Compound  Symmetry  Functional  B0 [GPa]
Hg2As3Br  C2/c, No. 15  r2SCAN+rVV10  47